First-principles data

formula & space group & method & result \\
\hline
triclinic ZrTi2O6 & #1 & r2SCAN+U & unit cell volume (Z = 4) 393.5 Å³; volume per atom 10.93 Å³ \\
tetragonal Ga4Sb2AsP & #111 & LDA & unit cell volume 193.8 Å³; number of formula units Z 1 \\
rhombohedral Sr2IrGa & #160 & HSE06 & unit cell volume (hexagonal axes, 12 atoms) 396.5 Å³; volume per atom 33.04 Å³ \\
tetragonal Ta2NbGe2 & #127 & r²SCAN & unit cell volume (Z = 2) 165.9 Å³ \\